compound & symmetry & method & result \\
\hline
CoCuIrSi & F$\bar{4}$3m & r2SCAN + spin-orbit coupling & orbital moments (spins along [110], Si) 0.000 μB \\
CrMnO$_{6}$Ti & P4$_{2}$nm & r2SCAN + spin-orbit coupling & orbital moments (spins along c, Cr) -0.031 μB \\